Calculated properties

formula, space group, case, functional, result
MgFe2NiC, P4/mmm, -, r2SCAN, C_abs/V of a small sphere in water (400–700 nm) 18 μm²/μm³; C_abs/V of a small sphere in water (700–1350 nm) 7.8 μm²/μm³
Ge4Se3S, Pmn21, "(010) surface, ending in Ge2SeS over Ge2Se2", r2SCAN, surface energy 0.2 J/m2